At the r2SCAN with HSE06 band edges level, TiAl/InGaAs2 (110) (remark: this method failed a lab check: a barrier's change between two contacts on one III–V crystal; this method failed a lab check: a barrier's change between two nitrides or other such compounds on Si or Ge) shows a hole barrier of 0.63 eV.